Computed values

CsPO3 (P21/c) by r2SCAN + SOC => hole-band spin splitting 0.00 meV, valence-band spin-splitting strength α<sub>v</sub> 0.00 eV Å, spin-splitting energy ΔE (CB) 0.00 meV, spin-splitting parameter α of the conduction band 0.00 eV Å
(02-21)-oriented LaCu<sub>3</sub> surface (R-3m, no. 166) by r2SCAN+rVV10 => surface energy γ 1.3 J/m^2